Q: What does r²SCAN give for magnesium rhodium copper boride (MgRh2CuB) in P4/mmm, #123?
A: The resistivity–mean free path product along the worst axis is 55.2 ×10⁻¹⁶ Ω m².

Q: What does r²SCAN with HSE06 band edges give for the In<sub>Zn</sub> defect in ZnAl<sub>2</sub>O<sub>4</sub> spinel in Fd-3m (at the defect's most favorable μ limit) (remark: further charges may be stable)?
A: The defect formation enthalpy with the Fermi energy at midgap is 0.17 eV.